[PBEsol+DMFT] Nb2N [P42/mnm]: electronic heat capacity coefficient = 6.258 mJ/(mol K²)
[r2SCAN] CoNi [No. 166]: E above hull = 40 meV per atom, E_coh = 4.67 eV/atom, density of states at the Fermi energy = 1.00 per eV per atom, bare electronic specific heat coefficient γ = 4.74 mJ/(mol K²), density = 9.22 g/cm^3
[r2SCAN] AgAu6Al [No. 123]: E above hull = 32 meV per atom, E_coh = 3.50 eV/atom, density of states at the Fermi energy = 0.30 per eV per atom, bare electronic specific heat coefficient γ = 5.60 mJ/(mol K²), density = 15.99 g/cm^3, ΔE_f with SOC = -0.135 eV/atom
[r2SCAN] NiRhCuSb [No. 216]: E above hull = 126 meV per atom, E_coh = 4.27 eV/atom, density of states at the Fermi energy = 0.60 per eV per atom, bare electronic specific heat coefficient γ = 5.64 mJ/(mol K²), density = 10.32 g/cm^3, ΔE_f with SOC = -0.131 eV/atom